{"compound": "tetragonal PtI2Br2", "space_group": "No. 139", "method": "rev-vdW-DF2", "ρ_calc [g/cc]": 6.87, "energy relative to competing phases [meV per atom]": 198, "DOS at the Fermi level [per eV per atom]": 1.59}
{"compound": "Fe2Ga3", "space_group": "P4/m", "method": "r2SCAN meta-GGA", "ρ_calc [g/cc]": 8.04, "atomization energy per atom [eV atom⁻¹]": 3.53, "DOS at the Fermi level [per eV per atom]": 0.234}
{"compound": "KPaF6", "space_group": "Fm-3m", "method": "r2SCAN meta-GGA", "ρ_calc [g/cc]": 2.98, "atomization energy per atom [eV atom⁻¹]": 5.40}
{"compound": "SrMn(PO4)2", "space_group": "C2/c", "method": "r2SCAN+U", "ρ_calc [g/cc]": 3.75, "energy relative to competing phases [meV per atom]": -15}
{"compound": "tetragonal CaNa2SbH", "space_group": "No. 123", "method": "r2SCAN+rVV10", "ρ_calc [g/cc]": 3.25, "energy relative to competing phases [meV per atom]": 13, "atomization energy per atom [eV atom⁻¹]": 2.64}
{"compound": "tetragonal TlKGe", "space_group": "No. 131", "method": "r2SCAN+rVV10", "ρ_calc [g/cc]": 5.33, "energy relative to competing phases [meV per atom]": 308, "atomization energy per atom [eV atom⁻¹]": 2.33, "DOS at the Fermi level [per eV per atom]": 0.45}
{"compound": "orthorhombic Si2PH", "space_group": "No. 62", "method": "r2SCAN meta-GGA", "ρ_calc [g/cc]": 1.97, "energy relative to competing phases [meV per atom]": 35, "atomization energy per atom [eV atom⁻¹]": 3.82}
{"compound": "orthorhombic InCsSeCl2", "space_group": "No. 62", "method": "r2SCAN+rVV10", "ρ_calc [g/cc]": 4.08, "energy relative to competing phases [meV per atom]": 33, "atomization energy per atom [eV atom⁻¹]": 3.32}
{"compound": "trigonal U9C3P2S4", "space_group": "No. 164", "method": "r2SCAN meta-GGA", "ρ_calc [g/cc]": 10.91, "atomization energy per atom [eV atom⁻¹]": 6.19, "DOS at the Fermi level [per eV per atom]": 0.84}
{"compound": "cubic InIrNbLi", "space_group": "No. 216", "method": "r2SCAN meta-GGA", "ρ_calc [g/cc]": 10.65, "energy relative to competing phases [meV per atom]": -42, "atomization energy per atom [eV atom⁻¹]": 4.91}
{"compound": "rhombohedral ZrMgF6", "space_group": "No. 148", "method": "r2SCAN meta-GGA", "ρ_calc [g/cc]": 3.12, "energy relative to competing phases [meV per atom]": -3, "atomization energy per atom [eV atom⁻¹]": 5.55}
{"compound": "CaPd3Ge2", "space_group": "Imma", "method": "r2SCAN meta-GGA", "ρ_calc [g/cc]": 7.81, "atomization energy per atom [eV atom⁻¹]": 4.38, "DOS at the Fermi level [per eV per atom]": 0.35}